Computed values

UFe2Si2 in I4/mmm / TM / total spin moment per formula unit: 1.16 μB
ScZr$_{5}$Be$_{2}$B$_{10}$ in Amm2, #38 / DFT (r2SCAN) / total magnetization per formula unit: 0.00 μ_B
rock-salt zirconium carbide / DFT (r2SCAN) / magnetic moment: 0.00 μB per formula unit
ScMnB$_{4}$ in P6/mmm, #191 / DFT (r2SCAN) / magnetic moment: 2.56 μB/formula unit
CaFeN$_{2}$ in I-42d, #122 / DFT-PBE / total magnetic moment: 0.00 μB per formula unit
niobium oxyphosphate in P4$_{2}$, #77 / DFT (r2SCAN) / net magnetic moment: 0.00 μB per formula unit
CoPd in P-6m2, #187 / DFT-PBE / total spin moment per formula unit: 2.28 μB
YMnGe in P4/nmm / DFT (r2SCAN) / net magnetic moment: 0.00 μB per formula unit
Rb$_{2}$GdYSe$_{4}$ in P-3m1, #164 / r2SCAN+rVV10 / total magnetic moment: 0.00 μB/formula unit
arsenic(III) oxide in Pnn2, #34 / DFT (r2SCAN) / magnetic moment: 0.00 μB/formula unit
MgSc$_{4}$Al$_{6}$O$_{16}$ in C2, #5 / DFT (r2SCAN) / total magnetic moment per formula unit: 0.00 μB
K$_{2}$Na$_{2}$BeP$_{2}$ in R-3m, #166 / DFT (r2SCAN) / magnetic moment: 0.00 μB/formula unit
Sr2LaGaO5 in Pna21 / DFT (r2SCAN) / magnetic moment: 0.00 μB per formula unit
LaCu5PO in I4/mmm / r2SCAN+rVV10 / magnetic moment: 0.00 μB/formula unit
AuPt4Tb in F-43m, no. 216 / DFT-PBEsol (remark: another spin order may be lower) / magnetic moment per formula unit: 6.28 μB
Co$_{2}$RhPt$_{2}$ in I4/mmm, #139 / DFT (r2SCAN) / net magnetic moment: 5.9 μB per formula unit